{"formula": "K3AgCd2F9", "sg": "P-3m1", "xc": "DFT-r2SCAN", "mean spins with what they induce (Ag) [μB]": 1}
{"formula": "Li4MnRhO6", "sg": "C2", "xc": "r2SCAN+U", "mean spins with what they induce (Mn) [μB]": 3, "mean spins with what they induce (Rh) [μB]": 1}
{"formula": "LiTl2MoF6", "sg": "No. 225", "xc": "r2SCAN+U", "mean spins with what they induce (Mo) [μB]": 3}
{"formula": "Ba3SrFe2O9", "sg": "No. 164", "xc": "r2SCAN+U", "mean spins with what they induce (Fe) [μB]": 3}
{"formula": "BiRuO4", "sg": "No. 7", "xc": "DFT-r2SCAN", "mean spins with what they induce (Ru) [μB]": 2.32}
{"formula": "EuY2F8", "sg": "Cm", "xc": "r2SCAN+U", "mean spins with what they induce (Eu) [μB]": 6.99}
{"formula": "Co3SnO8", "sg": "P63mc", "xc": "r2SCAN+U", "mean spins with what they induce (Co) [μB]": 1}
{"formula": "BaHo2CuO5", "sg": "No. 62", "xc": "r2SCAN+U", "mean spins with what they induce (Cu) [μB]": 1}
{"formula": "K5V3Br12", "sg": "No. 189", "xc": "DFT-r2SCAN", "mean spins with what they induce (V) [μB]": 2.66}
{"formula": "BaV2F6", "sg": "No. 162", "xc": "r2SCAN+U", "mean spins with what they induce (V) [μB]": 3}
{"formula": "layered perovskite dipotassium manganese tetrafluoride", "xc": "r2SCAN+U", "mean spins with what they induce (Mn) [μB]": 5}
{"formula": "KGdThTe6", "sg": "No. 38", "xc": "r2SCAN+rVV10", "mean spins with what they induce (Gd) [μB]": 7}
{"formula": "MgFeRuP2", "sg": "No. 119", "xc": "DFT-r2SCAN", "remark": "The state that began with all its spins parallel has lost its moments, and lies 21 meV per spin above this order in r2SCAN, which is far less than parallel spins do in the model. So its spins don't follow the model, and none of these values can be relied on", "mean spins with what they induce (Fe) [μB]": 0.92}
{"formula": "BaMo(PO4)2", "sg": "No. 147", "xc": "r2SCAN+U", "mean spins with what they induce (Mo) [μB]": 2}
{"formula": "Ni2PdF6", "sg": "No. 162", "xc": "r2SCAN+U", "mean spins with what they induce (Ni) [μB]": 2, "mean spins with what they induce (Pd) [μB]": 2}
{"formula": "MgMnTeO6", "sg": "No. 163", "xc": "r2SCAN+U", "mean spins with what they induce (Mn) [μB]": 3}